| Compound | Symmetry | Method | Remark | Net magnetic moment [μB/formula unit] |
|---|---|---|---|---|
| ScCoRhSn | Pmmm, #47 | WC | another spin order may be lower | 0.74 |
| HfFeRu4Ge2 | P4/mmm, #123 | r2SCAN+rVV10 | - | 4.10 |
| MnS·H2O | Pmmn | r2SCAN+rVV10 | - | 0.00 |
| Zn3CoScO6 | R3m, #160 | r2SCAN+U | - | 0.00 |
| MnZn5O6 | Cm | r²SCAN | not the ground state | 4.99 |
| Y2NCl3 | C2/m, #12 | GGA-PBE | - | 0.00 |
| MnP-type IrSi | Pnma, #62 | HSE06+D3 | - | 0.13 |
| MoZn2Al | I4/mmm, #139 | GGA-PBEsol | - | 0.00 |
| MoMnB2 | Amm2, #38 | r²SCAN | - | 0.00 |
| ScIn7 | P4/mmm | r²SCAN | - | 0.00 |
| NaTi3P4 | R-3m, #166 | r²SCAN | - | 0.00 |
| Fe2CO | R-3m, #166 | LDA | another spin order may be lower | 3.65 |
| AuAsS | P21/m, #11 | r2SCAN+rVV10 | - | 0.00 |
| CsLaOs2O7 | P4/mmm, #123 | r²SCAN | - | 0.00 |
| Ca3Ni2O7 | Cmc21, #36 | r2SCAN+U | the magnetic order is undecided | 0.00 |
| Mn3HgSe2Te2 | P3m1, #156 | r²SCAN | not the ground state | 15.00 |